Calculated properties

With PBEsol, we obtain for monoclinic CuAgZnSiSe2Te2 (C2) a conventional cell volume (Z = 2) of 396.5 Å³. With SevenNet-l3i5 (machine-learned potential), we obtain for orthorhombic GaAlB2As4 (Amm2) a unit cell volume of 286.5 Å³ and a number of formula units Z of 2. With r²SCAN+rVV10, we obtain for monoclinic HfWSe4Cl2 (C2) a unit-cell volume of 1517 Å³ and a number of formula units Z of 8. Calculations on AlGeO3 (P-31m) with LAK yield a unit-cell volume (Z = 2) of 119.3 Å³. With PBEsol, we obtain for GeHf3O8 (P-4m2) a unit cell volume (Z = 1) of 328.0 Å³ and a volume per atom of 27.33 Å³. With PBE, we obtain for hexagonal ScRh3Si2 (P6/mmm) a conventional cell volume of 93.54 Å³ and a number of atoms in the cell of 6. Calculations on trigonal Mg2TiO3 (P31m) with r2SCAN yield a unit cell volume of 170.1 Å³ and a number of formula units Z of 3. With r²SCAN+rVV10, we obtain for orthorhombic K2PdTe2 (Immm) a volume of the conventional unit cell (Z = 2) of 319.6 Å³. With PBE+U, we obtain for orthorhombic Li2EuSmSi3 (Cmcm) a cell volume of 565.9 Å³ and a number of formula units Z of 4. Calculations on cubic perovskite BaSiO3 (Pm-3m) with LDA yield a volume of the conventional unit cell of 52.43 Å³ and a number of atoms in the cell of 5. With SevenNet-0 (machine-learned potential), we obtain for monoclinic SnZrSi2O7 (C2) a unit cell volume of 291.4 Å³, a number of atoms in the cell of 22 and a volume per atom of 13.25 Å³. Calculations on trigonal CdMg2As2 (P-3m1) with PBE yield a volume of the conventional unit cell (Z = 1) of 113.0 Å³.